Sc2AsSe (space group Pmmn) | PET-OMAD-S (machine-learned potential) | lowest optical-branch frequency at the BZ center (negative for an imaginary mode) 91.35 cm⁻¹ | mean linear expansion coefficient α at 300 K 10.86 ×10⁻⁶ K⁻¹ | thermodynamic Grüneisen parameter γ_th at 300 K 1.418 | heat capacity at 300 K under constant pressure 94.40 J/(mol K) | entropy at 298.15 K 121.92 J/(mol K)
Tb2Ni2In (space group P4/mbm) | r²SCAN | ΔE_hull 28 meV/atom | DOS at E_F 0.59 per eV per atom | bare electronic specific heat coefficient γ 6.95 mJ/(mol K²) | calculated density 9.23 g/cc
Cu2InScO4 (space group C2/m) | PET-OMAD-S (machine-learned potential) | lowest optical-branch frequency at the BZ center (negative for an imaginary mode) 98.79 cm⁻¹ | mean linear expansion coefficient α at 300 K 1.991 ×10⁻⁶ K⁻¹ | thermodynamic Grüneisen parameter γ_th at 300 K 0.305 | heat capacity at 300 K under constant pressure 160.64 J/(mol K) | entropy at 298.15 K 191.76 J/(mol K)
PuOsB4 (space group Cmmm) | r²SCAN | ΔE_hull 0.0 meV/atom | energy of cohesion 6.59 eV per atom | DOS at E_F 0.32 per eV per atom | bare electronic specific heat coefficient γ 4.62 mJ/(mol K²) | calculated density 12.81 g/cc | formation energy per atom including spin-orbit coupling -0.579 eV per atom